## tetragonal Ti3Ge (110) covered by H-phase Ti2AlN (0001)
r2SCAN+rVV10 results
work of separation: 4.13 J m-2
d_min (film–substrate): 2.56 angstrom
ΔΦ (Ti2AlN relative to Ti3Ge): 1.15 eV

## Cu (111) on rutile-structured MgF2 (100)
r2SCAN+rVV10 results
remark: this method failed a lab check: a work of adhesion's change between two substrates
work of separation: 0.37 J m-2
work of adhesion Wad (at most 2γ_metal): 0.37 J m-2
wetting angle: 143 degrees

## orthorhombic Zr3AlN (010) covered by cubic LuMg (110)
r2SCAN+rVV10 results
work of separation: 2.95 J m-2
d_min (film–substrate): 2.74 angstrom
ΔΦ (LuMg relative to Zr3AlN): -0.26 eV

## hexagonal CaAgP (10-10) covered by cubic TiN (100)
r2SCAN+rVV10 results
remark: this method failed a lab check: work of separation
work of separation: 1.09 J m-2

## wurtzite-derived Zn2PN3 (100) covered by rhombohedral Bi (01-12)
r2SCAN+rVV10 results
remark: this method failed a lab check: work of separation
work of separation: 0.566 J m-2

## tetragonal CdZnTe2 (100) [zincblende (110)] covered by pyrochlore-type La2Zr2O7 (110)
r2SCAN+rVV10 results
work of separation: 0.48 J m-2
d_min (film–substrate): 1.92 angstrom
interface dipole: -1.26 eV

## tetragonal Ga2Te5 (101) covered by cubic BP (110)
r2SCAN+rVV10 results
work of separation: 1.08 J m-2
d_min (film–substrate): 2.11 angstrom
interface dipole: 0.471 eV

## hexagonal AlN (0001)A covered by tetragonal CdGeAs2 (100)
r2SCAN+rVV10 results
work of separation: 2.40 J m-2
d_min (film–substrate): 1.95 angstrom
interface dipole: 1.33 eV

## trigonal SrMg2N2 (10-11) covered by trigonal BaSb2O6 (11-20)
r2SCAN+rVV10 results
work of separation: 1.47 J m-2
d_min (film–substrate): 1.91 angstrom
interface dipole: 2.05 eV

## Sb (0001) on zircon-structured HfSiO4 (101)
r2SCAN+rVV10 results
remark: this method failed a lab check: a work of adhesion's change between two substrates
work of separation: 0.460 J m-2
work of adhesion Wad (at most 2γ_metal): 0.464 J m-2
wetting angle: 57.0 degrees

## Pna21 ZnSiN2(010) on Pnma YScO3(110)
r2SCAN+rVV10 results
work of separation: 2.56 J m-2
d_min (film–substrate): 1.67 angstrom
interface dipole: 2.72 eV

## rhombohedral RbNdSe2 (0001) covered by rhombohedral Ga2O3 (0001)
r2SCAN+rVV10 results
work of separation: 0.332 J m-2
d_min (film–substrate): 2.90 angstrom
interface dipole: 1.42 eV

## Ag (001) on β-NaFeO2-structured LiGaO2 (010)
r2SCAN+rVV10 results
remark: this method failed a lab check: a work of adhesion's change between two substrates
work of separation: 0.91 J m-2
work of adhesion Wad (at most 2γ_metal): 0.91 J m-2
wetting angle: 107 degrees

## Rh(001) on LaPO4(010) (monazite structure)
r2SCAN+rVV10 results
remark: this method failed a lab check: a work of adhesion's change between two substrates
work of separation: 0.860 J m-2
work of adhesion Wad (at most 2γ_metal): 0.856 J m-2
wetting angle: 136 degrees

## Pnnm OsP2(010) on Pn-3m Cu2O(111)
r2SCAN+rVV10 results
work of separation: 2.06 J m-2
d_min (film–substrate): 2.23 angstrom
interface dipole: 0.358 eV

## P63/mmc Ti3SiC2(0001) on P-4m2 AlInP2(112) [zincblende (110)]
r2SCAN+rVV10 results
remark: this method failed a lab check: work of separation
work of separation: 3.03 J m-2

## tetragonal WO3 (001) covered by orthorhombic CuSe2 (010)
r2SCAN+rVV10 results
remark: this method failed a lab check: work of separation
work of separation: 0.271 J m-2

## Nb (110) on FeB-structured TiSi (001)
r2SCAN+rVV10 results
remark: this method failed its lab check
work of separation: 3.69 J m-2
work of adhesion Wad (at most 2γ_metal): 3.69 J m-2
wetting angle: 61 degrees

## cubic AlP (110) covered by cubic ScSb (100)
r2SCAN+rVV10 results
remark: this method failed a lab check: work of separation
work of separation: 0.64 J m-2

## orthorhombic As2O5 (110) covered by tetragonal Ni3P (101)
r2SCAN+rVV10 results
remark: this method failed a lab check: work of separation
work of separation: 1.70 J m-2

## Ca (001) on wurtzite-structured AlN (10−10)
r2SCAN+rVV10 results
remark: this method failed its lab check
work of separation: 1.70 J m-2
work of adhesion Wad (at most 2γ_metal): 1.10 J m-2
wetting angle: 0 degrees

## I4/mmm SrO2(001) on I4/mmm Ba4Sb2O(001)
r2SCAN+rVV10 results
work of separation: 0.78 J m-2
d_min (film–substrate): 2.07 angstrom
interface dipole: -0.26 eV

## tetragonal Ti4O5 (100) covered by tetragonal Sn (110), lattice match 3
r2SCAN+rVV10 results
work of separation: 1.63 J m-2
d_min (film–substrate): 2.74 angstrom
ΔΦ (Sn relative to Ti4O5): 1.47 eV

## CoAl(110) on MgB2(10−11) (aluminium diboride structure)
r2SCAN+rVV10 results
work of separation: 3.06 J m-2
work of adhesion Wad (at most 2γ_metal): 3.06 J m-2
wetting angle: 82 degrees
interfacial distance: 1.72 angstrom

## cubic La2O3 (110) covered by cubic Fe (110)
r2SCAN+rVV10 results
remark: this method failed a lab check: work of separation
work of separation: 1.25 J m-2

## I4mm Pb2ZrTiO6(110) [perovskite (100)] on Fm-3m GeTe(100)
r2SCAN+rVV10 results
work of separation: 0.646 J m-2
d_min (film–substrate): 3.07 angstrom
interface dipole: 0.376 eV

## tetragonal PbTiO3 (100) covered by hexagonal NbN (10-10)
r2SCAN+rVV10 results
remark: this method failed a lab check: work of separation
work of separation: 0.85 J m-2

## Ag (001) on MnP-structured PdSi (011)
r2SCAN+rVV10 results
work of separation: 2.19 J m-2
work of adhesion Wad (at most 2γ_metal): 2.19 J m-2
wetting angle: 47 degrees
interfacial distance: 1.72 angstrom

## Bi (0001) on TaN-terminated TaN (11−21) (ε-TaN type)
r2SCAN+rVV10 results
work of separation: 1.64 J m-2
work of adhesion Wad (at most 2γ_metal): 0.62 J m-2
wetting angle: 0 degrees
interfacial distance: 1.97 angstrom

## cubic AlSb (110) covered by cubic LaPd3 (110)
r2SCAN+rVV10 results
remark: this method failed a lab check: work of separation
work of separation: 2.32 J m-2

## RuAl (110) on Sr-terminated orthorhombic perovskite-structured SrZrO3 (010)
r2SCAN+rVV10 results
remark: this method failed a lab check: a work of adhesion's change between two substrates
work of separation: 0.990 J m-2
work of adhesion Wad (at most 2γ_metal): 0.985 J m-2
wetting angle: 129 degrees

## Cr (110) on SiO2 (0001) (quartz type)
r2SCAN+rVV10 results
remark: this method failed a lab check: a work of adhesion's change between two substrates
work of separation: 0.280 J m-2
work of adhesion Wad (at most 2γ_metal): 0.283 J m-2
wetting angle: 155 degrees